{"compound": "monoclinic La2SiO5 (100) on a cubic HfO2 (110) substrate", "method": "r²SCAN+rVV10", "work of separation W_sep [J/m²]": 1.41, "minimum interfacial distance [Å]": 2.06, "interface dipole [eV]": -0.757}
{"compound": "Sc3C4", "space_group": "P2/c", "system": "(010) slab", "method": "r2SCAN meta-GGA", "surface energy σ [J/m²]": 1.4}
{"compound": "SrPbI4", "space_group": "P2/m", "method": "r²SCAN shifted to the HSE06 gap + spin-orbit coupling", "index of refraction at 4° to the a-axis for a wavelength of 589 nm": 2.33, "n (λ = 589 nm, E nearly ⊥ ab)": 2.37, "nb(589 nm)": 2.43}
{"compound": "TiV5Ru6", "space_group": "Immm", "method": "r2SCAN meta-GGA", "free-carrier plasma frequency [eV]": 4.47, "r.m.s. Fermi speed [×10⁵ m/s]": 3.46, "ρλ [×10⁻¹⁶ Ω m²]": 9.82, "minimum plasma energy ħω_p [eV]": 4.13, "Drude plasma energy (maximum over directions) [eV]": 4.66, "product of resistivity and electron mean free path along the most favourable axis [×10⁻¹⁶ Ω m²]": 8.70}
{"compound": "ScGe2TaO8", "space_group": "I-4m2", "system": "N substituting for O (site 1 of 2), 1 in 32", "method": "DFT (PBEsol)", "substitution energy [eV]": 4.9}
{"compound": "TiTaNb14", "space_group": "Cmmm", "method": "r2SCAN meta-GGA", "Ti 3d contribution to N(EF) in states per eV per Ti atom": 1.83, "Ta 5d contribution to N(EF) in states per eV per Ta atom": 1.08, "Nb 4d contribution to N(EF) in states per eV per Nb atom": 1.17}
{"compound": "TiPdCuAu", "space_group": "I-4m2", "method": "r²SCAN + spin-orbit coupling", "Cu orbital magnetic moment (spin quantization axis along a) [μB]": 0.000, "Au orbital magnetic moment (spin quantization axis along a) [μB]": 0.000}
{"compound": "CsFe(CO3)2", "space_group": "R-3", "method": "r²SCAN+U", "energy above the hull (EAH) [meV/atom]": 0.0, "mass density [g cm⁻³]": 3.64}
{"compound": "Ti2TaSi2", "space_group": "P4/mbm", "method": "HSE06 hybrid DFT", "D(E) averaged from about 0.2 eV below to about 0.2 eV above EF [states/eV per atom]": 0.319, "G_VRH [GPa]": 119.7, "Hill-averaged Young's modulus [GPa]": 294.4, "second-order elastic constant C11 [GPa]": 388.9, "second-order elastic constant C12 [GPa]": 96.57, "second-order elastic constant C13 [GPa]": 120.0}
{"compound": "La2MnSnSe5", "space_group": "Cmc21", "method": "r²SCAN+rVV10", "effective electron mass in the a direction [mₑ]": 0.58, "electron effective mass along the c axis [mₑ]": 0.65, "effective mass of electrons along the crystallographic b axis [mₑ]": 3.0}
{"compound": "Im-3m Ta(110) on I41/amd HfSiO4(110)", "method": "r²SCAN+rVV10", "remark": "this method failed a lab check: work of separation", "work of separation W_sep [J/m²]": 1.99}
{"compound": "Co6BGa2", "space_group": "P-62m", "system": "ferromagnetic (0001) planes stacked antiferromagnetically", "method": "DFT (PBEsol)", "cell volume per atom [Å^3/atom]": 10}
{"compound": "MgCu4Bi", "space_group": "F-43m", "method": "r2SCAN meta-GGA", "free-carrier plasma frequency [eV]": 5.25, "r.m.s. Fermi speed [×10⁵ m/s]": 7.54, "ρλ [×10⁻¹⁶ Ω m²]": 14.2}
{"compound": "La2PbSe", "space_group": "I41/amd", "method": "r²SCAN+rVV10", "L* value": 66, "CIE a*": -2, "CIELAB b*": 2, "metric chroma C*ab": 2}
{"compound": "TaMoO5", "space_group": "C2/c", "method": "r²SCAN+U", "enthalpy of formation [eV atom⁻¹]": -2.5}
{"compound": "Ta5Cr4Al", "space_group": "P4/mmm", "method": "r2SCAN meta-GGA", "Ta 5d contribution to N(EF) in states per eV per Ta atom": 0.32, "Cr 3d contribution to N(EF) in states per eV per Cr atom": 0.67, "Al 3p contribution to N(EF) in states per eV per Al atom": 0.080}
{"compound": "CaPd2In", "space_group": "Fm-3m", "method": "r2SCAN meta-GGA", "bulk elastic modulus [GPa]": 92}
{"compound": "C11H10F2O2", "space_group": "P-1", "method": "HSE06 hybrid DFT", "computed bandgap [eV]": 3.3}
{"compound": "Sc2ZnGa3", "space_group": "P3m1", "method": "r2SCAN meta-GGA", "Vzz at the Zn nucleus [×10²¹ V/m²]": 3.94, "asymmetry parameter η of the Zn EFG tensor": 0.00, "magnitude of the Zn quadrupole coupling constant [MHz]": 11.6, "maximum zinc nuclear quadrupole resonance (NQR) frequency [MHz]": 3.49}
{"compound": "Bi3O2SeSCl", "space_group": "I4mm", "method": "r²SCAN+rVV10", "cell volume per atom [Å^3/atom]": 21}
{"compound": "YAlWO6", "space_group": "P-31c", "method": "r2SCAN meta-GGA", "energy above the hull (EAH) [meV/atom]": 28, "energy of cohesion [eV atom⁻¹]": 6.71, "mass density [g cm⁻³]": 6.22, "E_form (SOC) [eV atom⁻¹]": -3.068}
{"compound": "BaAu3Si", "space_group": "I4mm", "system": "(100) slab, 9.3 Å thick", "method": "r2SCAN meta-GGA", "computed bandgap [eV]": 0.0}
{"compound": "Ta3V3Rh2", "space_group": "R32", "system": "(10-10) slab, 10.0 Å thick", "method": "rMS-RPBEl", "remark": "doubtful: it includes the strain energy of another functional's geometry", "surface energy σ [J/m²]": 2.9}
{"compound": "EuGe2-type CaSi2", "space_group": "P-3m1", "method": "r2SCAN meta-GGA", "reflectivity at 450 nm [%]": 39, "reflectivity at 550 nm [%]": 46, "reflectivity at 633 nm [%]": 44, "reflectivity at 650 nm [%]": 44}